Simulation summary

We ran r2SCAN+rVV10 on orthorhombic Bi2Ag2La (space group No. 63) and found that its shear modulus is 30.0 GPa, its Young's modulus is 78.1 GPa, its Poisson ratio is 0.30, its density is 9.93 g/cm³, its hydrostatic bulk modulus is 64.5 GPa and its universal anisotropy index is 0.30. We ran r2SCAN+rVV10 on monoclinic AgEuRaS3 (space group No. 12) and found that its volume is 25.9 Å³ per atom. When orthorhombic Pd2MoGe3 (space group No. 26) is calculated with DFT-r2SCAN, the resistivity times mean free path along worst axis is 45.3 ×10⁻¹⁶ Ω m². We ran DFT-HSE06 on monoclinic VGa3Na3O8 (space group No. 12) and found that its computed band gap is 2.97 eV. We ran DFT-r2SCAN on LaRh5P3 (space group Cmcm) and found that its resistivity times mean free path along worst axis is 73.7 ×10⁻¹⁶ Ω m². We ran DFT-r2SCAN on Ba2Au3Ga (space group Fmmm) and found that its interband ε2 (3 eV) is 3.8 and its interband ε2 (5 eV) is 6.0. We ran DFT-r2SCAN on tetragonal Al2Ga2Ba (space group No. 129) and found that its reflectance (450 nm) is 63 %, its reflectance (550 nm) is 59 %, its reflectance (633 nm) is 56 % and its reflectance (650 nm) is 55 %. When orthorhombic Ca3SeC3 (space group No. 65) (+1% uniaxial strain parallel to [010]) is calculated with DFT-PBEsol, the lowest optical phonon at the zone centre (negative if imaginary) is 48.08 cm⁻¹. When tetragonal Rh5Sc2GeB2 (space group No. 127) is calculated with DFT-r2SCAN, the unscreened plasma energy of free electrons is 2.95 eV, the least unscreened plasma energy over polarisations is 1.61 eV, the lowest plasmon is 13.51 eV, the sunlight absorbed by an opaque piece is 47 %, the daylight through a 10 nm film is 23 % and the width of hyperbolic range is 0.00 eV. When cubic ZnSn3S4 (space group No. 221) is calculated with PET-OMat-S (machine-learned potential), the longitudinal speed of sound in a polycrystal is 4.287 km/s, the transverse speed of sound in a polycrystal is 2.294 km/s and the elastic Debye temperature is 267.6 K. We ran DFT-r2SCAN on CdSe(000-1) covered by NiSi and found that its interface energy is 1.36 J/m². We ran PBE+D3 on CaSnO3 (space group Pnma) and found that its elastic constant C33 is 239 GPa, its elastic constant C44 is 71.4 GPa and its elastic constant C66 is 89.5 GPa. When Mn2CoRu (space group P4/mmm) is calculated with DFT-r2SCAN, the colour CIELAB (L*) is 79, the colour CIELAB (a*) is -1, the colour CIELAB (b*) is 0.00 and the colour CIELAB (C*) is 1. When Pd(111) on an Y2Si2O7(110) substrate is calculated with r2SCAN+rVV10 with HSE06 band edges, the electron barrier is 3.15 eV. We ran DFT-r2SCAN on rhombohedral ZnCu6 (space group No. 148) and found that its energy of formation is 0.00 eV per atom. Experimentally, CsTmCdTe3 (Cmcm) has a band gap of 2.01 eV (orthorhombic). We ran r2SCANh on CsTmCdTe3 (space group Cmcm) (remark: 4f levels left out) and found that its computed band gap is 2.43 eV. When PbTe (Fm-3m) is measured, the C44 is 13.43 GPa (altaite, 298 K). When rock-salt PbTe (space group No. 225) is calculated with BLYP, the elastic constant C33 is 81.8 GPa, the elastic constant C44 is 14.2 GPa and the elastic constant C66 is 14.2 GPa. We ran r2SCAN + SOC on monoclinic NpTl3Rb2S6 (space group No. 12) and found that its valence spin splitting is 0.00 meV, its valence spin splitting coefficient α is 0.00 eV Å, its conduction spin splitting is 0.00 meV and its conduction spin splitting coefficient α is 0.00 eV Å. Measurements on FeSi2 (β, Cmce) find a band gap of 0.85 eV (direct). When beta-FeSi2 (temperature: 600, carriers: holes, doping: 19) is calculated with r2SCAN's bands with HSE06's correction to the gap (with spin-orbit coupling), the computed band gap with spin-orbit coupling is 1.60 eV. We ran SCAN on orthorhombic Sn (space group No. 69) and found that its density of states within about 0.4 eV of the Fermi level is 0.513 states/eV per atom. We ran r2SCANh on monoclinic Al2Ag2Se3S (space group No. 5) and found that its net moment is 0.00 μB per atom. We ran DFT (LDA) on Cr3Si-type Mo3Si and found that its lowest optical phonon at the zone centre (negative if imaginary) is 140.7 cm⁻¹. We ran DFT (LDA) on monoclinic LiNaK4B2P4 (space group No. 8) and found that its computed smallest direct gap is 1.872 eV. When triclinic PbHCl3 (space group No. 2) is calculated with r2SCAN+rVV10, the electron density of states mass is 2.1 m_e, the effective density of conduction states at 300 K is 7.4e+19 per cm³, the distance to the next conduction band is 0.53 eV, the hole mass is 2.2 m_e, the hole density of states mass is 3.8 m_e and the effective density of valence states at 300 K is 1.9e+20 per cm³.